DFT (r2SCAN) run on VMnN2 (space group No. 123) finished: crystallographic density Dx = 6.12 g/cm3, E_hull (compound itself excluded from the hull) = 69 meV per atom, E_coh per atom = 5.27 eV per atom, DOS at EF = 0.50 per eV per atom